| formula | space group | functional | result |
|---|---|---|---|
| V2Se3SH2 | Pm | HSE06+D3 | volume of the unit cell 115.5 Å³; number of atoms in the cell 8 |
| Fe2Co2Pd3 | R3m | DFT (PBEsol) | conventional cell volume (hexagonal axes) 267.7 Å³; number of atoms in the cell 21 |
| PtPd2 | P-3m1 | DFT (LDA) | unit cell volume (3 atoms) 42.95 Å³; volume per atom 14.32 Å³ |
| L10 FePd | - | DFT (PBE) | volume of the unit cell (Z = 1) 27.84 Å³ |